crystal & space group & functional & remark & result \\
\hline
amorphous Mo68Ni18P14 & - & DFT-r2SCAN & a learned potential made the glass & harmonic vibrational heat capacity per unit mass at 500 K 0.302 J/g·K; harmonic vibrational heat capacity per unit mass at 600 K 0.305 J/g·K \\
Pt9Al2Ga & P-3m1 & SCAN+rVV10 & - & electronic DOS in a window of about ±0.4 eV centered on the Fermi energy 0.454 states/eV per atom \\
RbAmPS$_4$ & P2$_1$/m & DFT-HSE06 & - & calculated minimum direct energy gap 1.44 eV \\
C10H8MnN6O4S2 & P-1 & r²SCAN+rVV10 & - & vib. free energy (50 K) 172 meV/atom; vib. free energy (100 K) 170 meV/atom; vib. free energy (200 K) 163 meV/atom; vib. free energy (298 K) 151 meV/atom; vib. free energy (600 K) 93 meV/atom; vib. free energy (1000 K) -26 meV/atom \\